At the r²SCAN level, zincospiroffite (Zn2Te3O8) shows a number of electrons in occupied 3d states per Zn atom of 9.9, a centroid of the occupied Zn 3d PDOS (E_VBM = 0) of -4.12 eV, a number of electrons in occupied 5s states per Te atom of 1.4, a centroid of the occupied Te 5s PDOS (E_VBM = 0) of -8.18 eV, a number of electrons in occupied 5p states per Te atom of 1.9 and a centroid of the occupied Te 5p PDOS (E_VBM = 0) of -4.09 eV. At the HSE06 level, strontium cobalt oxide (Sr12Co10O27) (P1) shows a highest Co on-site moment magnitude within atom-centered spheres of 2.70 Bohr magnetons and a highest O on-site moment magnitude within atom-centered spheres of 0.23 Bohr magnetons. At the r²SCAN level, C3 Ge1 Si4 (P-43m) ((001) biaxial strain, ε = +1.6%) shows an average volume per atom of 13 Å3/atom. At the r2SCAN+U level, TlNp6O18 (P1) shows a spin contribution to the total magnetic moment with SOC of 0.99 μB per formula unit. At the r²SCAN level, δ′-NbN (P63/mmc) shows a phonon free energy at 50 K of 73 meV atom⁻¹, a phonon free energy at 100 K of 72 meV atom⁻¹, a phonon free energy at 200 K of 67 meV atom⁻¹, a phonon free energy at 298 K of 54 meV atom⁻¹, a phonon free energy at 600 K of -18 meV atom⁻¹ and a phonon free energy at 1000 K of -169 meV atom⁻¹. According to r2SCAN and r2SCAN+rVV10, Ge1 Se4 Sr2 (P21) has a high-frequency dielectric constant ε∞ of 5.40, a phonon contribution to the static permittivity of 5.88, a real part of the refractive index of 2.32, a birefringence of 0.041, a sub-bandgap reflectance of 0.159 and a high-frequency polarizability α∞ of 28.2 Å³ per formula unit. According to r²SCAN, BaCaBi4O8 (R3m) has an average volume per atom of 18 Å3/atom. At the r²SCAN level, UAl3 intermetallic (Pm-3m) shows a dNN(U–Al) of 3.03 angstrom. At the r²SCAN level, SrAu6Bi2 intermetallic (Immm) shows a mean atoms-in-molecules (AIM) charge on Sr of 1.50 e, a mean atoms-in-molecules (AIM) charge on Au of -0.46 e and a mean atoms-in-molecules (AIM) charge on Bi of 0.63 e. At the r2SCAN+U+rVV10 level, Ni1 O4 S1 (Cmcm) shows a bulk modulus B0 of 99 GPa. At the AM05 level, strontium manganese zinc phosphide (SrMnZnP) (P4/nmm) shows a calculated band gap of 0.0 eV. According to r²SCAN, strontium tungsten nitride (SrWN3) (P1) has a phonon free energy at 50 K of 70 meV atom⁻¹, a phonon free energy at 100 K of 68 meV atom⁻¹, a phonon free energy at 200 K of 58 meV atom⁻¹, a phonon free energy at 298 K of 39 meV atom⁻¹, a phonon free energy at 600 K of -52 meV atom⁻¹ and a phonon free energy at 1000 K of -226 meV atom⁻¹.